r2SCAN+D3(BJ) predicts that CdIn2O4 (R3m) has a unit cell volume (hexagonal axes) of 2314 Å³ and a number of formula units Z of 24.
r2SCAN gives NaLiZnH4 (No. 63) a cell volume V (28 atoms) of 320.3 Å³ and a volume per atom of 11.44 Å³.
EAM (force field) gives Co2FeAl (No. 65) a unit-cell volume of 194.6 Å³, a number of formula units Z of 4 and a volume per atom of 12.16 Å³.
PBEsol gives AgAlSiSe4 (No. 82) a unit-cell volume (Z = 2) of 332.4 Å³.
MACE-MPA-0 (machine-learned potential) predicts that ScBiRu2O6 (R3) has a volume of the unit cell (hexagonal axes, Z = 3) of 369.8 Å³.
rev-vdW-DF2 gives Sn2Cd4SeTe5 (No. 156) a volume of the conventional unit cell of 353.9 Å³ and a number of atoms in the cell of 12.
r2SCAN predicts that BaNiVS3 (No. 63) has a volume of the conventional unit cell of 478.8 Å³, a number of atoms in the cell of 24 and a volume per atom of 19.95 Å³.
PBEsol gives SnCd5O6 (No. 157) a conventional cell volume (12 atoms) of 195.4 Å³.
PBEsol predicts that B2 RuAl (Pm-3m) has a volume of the unit cell (Z = 1) of 26.37 Å³ and a volume per atom of 13.18 Å³.
r2SCAN+rVV10 gives TlSe-type InGaTe2 (I4/mcm) a unit cell volume of 477.0 Å³ and a number of atoms in the cell of 16.
SG4 predicts that ZnTe (zinc telluride) has a unit cell volume of 222.9 Å³ and a number of atoms in the cell of 8.
SevenNet-0 (machine-learned potential) predicts that Y4Bi2NbSbO14 (C2/m) has a volume of the unit cell of 626.3 Å³ and a number of atoms in the cell of 44.